DFT results

According to r2SCAN, intermetallic CoPd3Ni3 (space group R3m, no. 160) has a volume of the conventional unit cell (hexagonal axes, Z = 3) of 267.0 Å³. At the HSE06+D3 level, lead tin oxide (Pb2SnO4) (space group Pbam, no. 55) shows a unit cell volume of 472.1 Å³, a number of formula units Z of 4 and a volume per atom of 16.86 Å³. According to r2SCAN, RaGe3 (space group P63/mmc) has a unit cell volume of 221.7 Å³ and a number of atoms in the cell of 8. According to r2SCAN, CoAlB4 (space group Pbam) has a volume of the unit cell (Z = 4) of 195.6 Å³ and a volume per atom of 8.150 Å³. At the r2SCAN+U level, RbMnFeF6 (space group F-43m) shows a conventional cell volume (Z = 4) of 538.2 Å³. According to PBEsol, B20 CrSi has a conventional cell volume of 94.03 Å³ and a number of formula units Z of 4. At the PET-OMat-S+D3(BJ) (machine-learned potential) level, Zr3SnO8 (space group P-43m) shows a volume of the conventional unit cell (Z = 1) of 135.6 Å³. According to r2SCAN, face-centered cubic Sr has a conventional cell volume (4 atoms) of 226.6 Å³ and a volume per atom of 56.65 Å³.